At the r2SCAN+rVV10 with HSE06 band edges level, F on O's site in CdMoTeO6 (space group P-421m) (site 4e at 0.18 0.68 0.43, in the growth that favours it most) (remark: further charges may be stable) shows a defect formation energy ΔHD,q (q = +1, EF = EV) of -2.07 eV and a defect formation energy ΔHD,q (q = 0, EF = EV) of 0.89 eV.
At the r2SCAN+rVV10 with HSE06 band edges level, antisite antimony on the copper sublattice in chalcostibite CuSbS2 (in the growth regime where the defect forms most readily) (remark: further charges may be stable) shows a defect formation energy ΔHD,q (q = +2, EF = EV) of 0.60 eV, a defect formation energy ΔHD,q (q = +1, EF = EV) of 1.71 eV and a defect formation energy ΔHD,q (q = 0, EF = EV) of 2.63 eV.
According to r2SCAN+rVV10 with HSE06 band edges, oxygen replacing sulfur in SnS2 (space group R-3m) (6c site (0, 0, 0.14), most favorable growth conditions for this defect) has a defect formation energy ΔHD,q (q = +2, EF = EV) of 0.71 eV, a defect formation energy ΔHD,q (q = +1, EF = EV) of 0.68 eV and a defect formation energy ΔHD,q (q = 0, EF = EV) of 0.70 eV.
According to r2SCAN with HSE06 band edges, interstitial H in Ba2BN2F (space group Pnma) (in the growth that favours it most) has a defect formation energy ΔHD,q (q = +1, EF = EV) of -0.84 eV, a defect formation energy ΔHD,q (q = 0, EF = EV) of 2.03 eV and a defect formation energy ΔHD,q (q = -1, EF = EV) of 3.55 eV.